DFT results

Within r²SCAN+SOC, a neutral La interstitial in CaLa2Te3 in P-3m1 (24-atom cell) is found to have an electronic DOS in a window of about ±0.4 eV centered on the Fermi energy of 0.562 states/eV per atom.
Within LDA, LiAgCu4Ga2S8 in Amm2, no. 38 ((010)-plane biaxial strain: -2%) is found to have an electronic DOS in a window of about ±0.4 eV centered on the Fermi energy of 0.619 states/eV per atom.
Within vdW-DF3-opt2, CaLaCu2Si4 in Amm2, no. 38 is found to have an electronic DOS in a window of about ±0.4 eV centered on the Fermi energy of 0.317 states/eV per atom.
Within r2SCAN, V2Pd2GeSi in Pmc2_1, no. 26 is found to have an electronic DOS in a window of about ±0.4 eV centered on the Fermi energy of 0.670 states/eV per atom, a spin polarisation near the Fermi level of 24.43 %, a modulus of rigidity (Hill average) of 71.30 GPa, a Hill-averaged Young's modulus of 180.9 GPa, a highest spin moment of any atom of 1.477 μB and a VRH Poisson's ratio of 0.269.
Within r2SCAN, Nb3Mo3CoCu in R3, no. 146 is found to have an electronic DOS in a window of about ±0.4 eV centered on the Fermi energy of 0.907 states/eV per atom, a spin polarisation near the Fermi level of 12.96 % and a highest spin moment of any atom of 1.532 μB.
Ca2La4PdPt5 in I4/mmm, no. 139 was studied in HISS, where its electronic DOS in a window of about ±0.4 eV centered on the Fermi energy equals 0.425 states/eV per atom and its excess enthalpy over a mechanical mixture of P4/mmm CaLa2Pd3 and P4/mmm CaLa2Pt3 equals -3.735 meV per atom.
Neutral F at an interstitial site in Zr2WMoS8 in Pmm2, no. 25 (24 atoms/cell) was studied in OFR2 (remark: doubtful: the cell, or its vacuum, may be too small for this result), where its electronic DOS in a window of about ±0.4 eV centered on the Fermi energy equals 0.532 states/eV per atom.
P substituting for S in Ag3SF2 in C2/m (1 in 5) was studied in r2SCAN, where its electronic DOS in a window of about ±0.4 eV centered on the Fermi energy equals 0.226 states/eV per atom.
Within optPBE-vdW, a neutral Hf-on-Ga antisite in Hf2WGa2 in P4/mbm (30-atom cell) is found to have an electronic DOS in a window of about ±0.4 eV centered on the Fermi energy of 0.598 states/eV per atom.
TaNb2Pt3Al6 in Cmmm, no. 65 was studied in SOGGA, where its electronic DOS in a window of about ±0.4 eV centered on the Fermi energy equals 0.444 states/eV per atom and its highest Γ-point phonon frequency of the simulation cell equals 347.6 cm⁻¹.
CsAgCl3 in I4/mmm, no. 139 was studied in r2SCAN (remark: doubtful), where its electronic DOS in a window of about ±0.4 eV centered on the Fermi energy equals 0.227 states/eV per atom.
Within PBEsol, a Pd atom occupying a Cu lattice site in La2CuIn7 in P4mm, no. 99 (1 out of 4) is found to have an electronic DOS in a window of about ±0.4 eV centered on the Fermi energy of 0.417 states/eV per atom.
Within PBEsol, Re3SnS4Te4 in R3m is found to have an electronic DOS in a window of about ±0.4 eV centered on the Fermi energy of 0.406 states/eV per atom.
A Zr atom occupying a La lattice site (6-fold site) in La3Al2 in P4/mbm, no. 127 (1 out of 18) was studied in r²SCAN+SOC, where its electronic DOS in a window of about ±0.4 eV centered on the Fermi energy equals 1.110 states/eV per atom.
Within r2SCAN, Ni5S5O3 in Cm, no. 8 is found to have an electronic DOS in a window of about ±0.4 eV centered on the Fermi energy of 0.553 states/eV per atom.
Within PBEsol, neutral O at an interstitial site in ordered Zr1.25Ti0.75N in Pmm2, no. 25 (36 atoms/cell) is found to have an electronic DOS in a window of about ±0.4 eV centered on the Fermi energy of 0.522 states/eV per atom.
Within WC, Sn substituting for Al (site 1 of 3) in MgLa2Zn3Al4 in C222 (1 in 12) is found to have an electronic DOS in a window of about ±0.4 eV centered on the Fermi energy of 0.336 states/eV per atom.
BiInP2 in R3m, no. 160 was studied in PBEsol, where its electronic DOS in a window of about ±0.4 eV centered on the Fermi energy equals 0.423 states/eV per atom.
Within r2SCAN, Ni substituting for Si in Ru2Si in Pnma (1 in 8) is found to have an electronic DOS in a window of about ±0.4 eV centered on the Fermi energy of 0.840 states/eV per atom.
Within r²SCAN+rVV10, Sr2MgCu3As4 in C222 is found to have an electronic DOS in a window of about ±0.4 eV centered on the Fermi energy of 0.143 states/eV per atom.
Within HISS, Hf2TaSn2Se10 in C2/m, no. 12 is found to have an electronic DOS in a window of about ±0.4 eV centered on the Fermi energy of 0.115 states/eV per atom.
Within HSEsol, a neutral Cu vacancy (site 3 of 3) in CaCu12 in C2/m (26-atom cell) is found to have an electronic DOS in a window of about ±0.4 eV centered on the Fermi energy of 0.241 states/eV per atom.
A Sn atom occupying a Pt lattice site (next to 2 Cu and 10 Pt) in Pt7Cu in Fm-3m, no. 225 (1 out of 28) was studied in PBEsol, where its electronic DOS in a window of about ±0.4 eV centered on the Fermi energy equals 1.056 states/eV per atom.
Within r2SCAN, a neutral Cu-on-Mg antisite (13-fold site) in Mg4IrCu in P4/mmm (24-atom cell) is found to have an electronic DOS in a window of about ±0.4 eV centered on the Fermi energy of 0.302 states/eV per atom.
Within HSEsol, SrCaNb2O6 in I-42m, no. 121 is found to have an electronic DOS in a window of about ±0.4 eV centered on the Fermi energy of 0.228 states/eV per atom.
Within r2SCAN, a neutral native Hf interstitial in Hf2Nb2C3 in P-1, no. 2 (35 atoms/cell) is found to have an electronic DOS in a window of about ±0.4 eV centered on the Fermi energy of 0.324 states/eV per atom.
Within r2SCAN, a Fe atom occupying a Mn lattice site in MoMnInC in P-3m1, no. 164 (1 out of 8) is found to have an electronic DOS in a window of about ±0.4 eV centered on the Fermi energy of 0.484 states/eV per atom, a spin polarisation near the Fermi level of -17.50 %, a net spin magnetisation per cell of 19.07 μB and a highest spin moment of any atom of 2.715 μB.
Within PBEsol, a neutral Ta-on-Ti antisite (site 1 of 2) in Ti3Ta2NbRu6 in I4/mmm (24-atom cell) is found to have an electronic DOS in a window of about ±0.4 eV centered on the Fermi energy of 1.151 states/eV per atom.
A neutral Pd monovacancy in Pt9Pd2Sb in P4/mmm, no. 123 (24 atoms/cell) was studied in PBEsol, where its electronic DOS in a window of about ±0.4 eV centered on the Fermi energy equals 1.106 states/eV per atom.
TaSiC2 in Cm, no. 8 was studied in OFR2, where its electronic DOS in a window of about ±0.4 eV centered on the Fermi energy equals 0.319 states/eV per atom.
La6N2Se3S in C2 was studied in HSEsol, where its electronic DOS in a window of about ±0.4 eV centered on the Fermi energy equals 0.333 states/eV per atom.
Within PBEsol, a neutral Ti monovacancy (next to 1 Ir, 4 Rh and 9 Ti) in Ti4IrRh in P4/mmm, no. 123 (24 atoms/cell) is found to have an electronic DOS in a window of about ±0.4 eV centered on the Fermi energy of 0.837 states/eV per atom.